Crystal	Space group	Case	Theory	Magnetic moment per atom [μB per atom]
NiLi2Mn2O6	R3	-	r2SCAN meta-GGA	0.18
monoclinic PtRuCa2O6	C2/m	-	vdW-DF-cx	0.14
cubic PdV6As	Pm-3	-	r2SCAN meta-GGA	0.36
tetragonal VTiO4	I41md	-	MGGAC	0.17
tetragonal Co2UGe2	I4/mmm	-	r2SCAN meta-GGA	0.06
Mg2ScCr3Se8	R-3m	-	r2SCAN meta-GGA	0.00
monoclinic Bi3AuNi	P21/m	-	r2SCAN meta-GGA	0.00
orthorhombic W3O8	Pbam	-	r2SCAN meta-GGA	0.00
triclinic Co3Fe4P6O24	P-1	-	r2SCAN+U	0.00
orthorhombic CrTiSi2	Pnma	-	r2SCAN meta-GGA	0.00
monoclinic TaCa2SbO7	C2/m	-	r2SCAN meta-GGA	0.00
tetragonal AlGaP2	P-4m2	-	HSE06 hybrid DFT	0.00
monoclinic Na2NiAsO7C	P21/m	-	r2SCAN+U	0.08
monoclinic Mn2Ge3O8	C2/m	-	r2SCAN+U	0.00
cubic CeAgCs2I6	Fm-3m	-	r2SCAN+U	0.10
trigonal In3Te4	P-3m1	-	rev-vdW-DF2	0.00
orthorhombic Ga2AuMn4Hf2C3	Cmcm	-	r2SCAN meta-GGA	0.00
spinel nickel germanate	-	(001) plane strained biaxially by +1%	DFT (PBEsol)	0.57
rhombohedral Np2O4F	R-3m	-	r2SCAN meta-GGA	0.71
PbCuF4	I4/mcm	-	r2SCAN+U	0.00
hexagonal Rh3Co	P63/mmc	-	r2SCAN meta-GGA	0.96
Pt3Ni4	C2/m	-	DFT (PBEsol)	0.53
monoclinic AgNi2Y4	Cc	-	r2SCAN meta-GGA	0.00